{"formula": "Si6SnGe5", "sg": "P31m, No. 157", "xc": "GFN1-xTB (tight binding)", "unit cell volume (Z = 1) [Å³]": 283.8}
{"formula": "CaMgNCl", "sg": "I-4m2, No. 119", "xc": "GGA-PBE", "unit cell volume [Å³]": 281.0, "number of atoms in the cell": 16}